DFT results

With DFT (r2SCAN), we obtain for monoclinic Ca₂MgS₃ [No. 12] a volume of the conventional unit cell (Z = 4) of 508.3 Å³ and a volume per atom of 21.18 Å³.
Calculations on tetragonal LiFeI₄ [No. 112] with r2SCAN+U+rVV10 yield a volume of the conventional unit cell of 454.8 Å³, a number of formula units Z of 2 and a volume per atom of 37.90 Å³.
With r2SCAN+rVV10, we obtain for rhombohedral Bi₃Te₂Se₂ [No. 166] a unit cell volume (hexagonal axes, Z = 3) of 667.2 Å³.
Calculations on trigonal Sc₂AlGaN₄ [No. 156] with DFT (PBEsol) yield a volume of the conventional unit cell of 300.6 Å³ and a number of formula units Z of 3.
With SevenNet-l3i5 (machine-learned potential), we obtain for tetragonal DyCo₂BC [No. 107] a volume of the conventional unit cell (10 atoms) of 116.0 Å³.
With DFT (r2SCAN), we obtain for tetragonal TiV₂GeSi [No. 139] a unit cell volume of 280.0 Å³, a number of atoms in the cell of 20 and a volume per atom of 14.00 Å³.
With DFT (r2SCAN), we obtain for Rh3Se8 [R-3] a unit-cell volume (hexagonal axes, Z = 3) of 654.4 Å³.
Calculations on tetragonal AuZr₂ [No. 139] with DFT (PBE) yield a conventional cell volume (6 atoms) of 127.9 Å³.
With vdW-DF3-opt1, we obtain for cubic Ca₃Zn [No. 221] a unit cell volume (4 atoms) of 120.9 Å³.
Calculations on trigonal Tl₂MoF₆ [No. 164] with r2SCAN+U yield a unit cell volume of 150.3 Å³ and a number of atoms in the cell of 9.
With DFT (PBEsol), we obtain for In8AlGaP6Sb4 [C2] (remark: doubtful: it relaxed to a cell whose proportions differ from the given one's by over 8%) a unit cell volume of 1110 Å³, a number of formula units Z of 2 and a volume per atom of 27.74 Å³.
Calculations on tetragonal TaB [No. 141] with DFT (r2SCAN) yield a cell volume V (16 atoms) of 179.7 Å³ and a volume per atom of 11.23 Å³.
With DFT (r2SCAN), we obtain for cubic Ba₂NdSbO₆ [No. 225] a conventional cell volume (Z = 4) of 636.0 Å³.
Calculations on orthorhombic ordered Cd₂SnS₂Te₀.₅Se₀.₅ [No. 38] with DFT (PBE) yield a unit cell volume of 588.9 Å³ and a number of atoms in the cell of 24.
With mBEEF, we obtain for monoclinic BaTe₃ [No. 12] a unit cell volume of 310.9 Å³, a number of formula units Z of 2 and a volume per atom of 38.87 Å³.
Calculations on Ca3SiO [Pm-3m] with DFT (r2SCAN) yield a conventional cell volume (5 atoms) of 104.3 Å³ and a volume per atom of 20.86 Å³.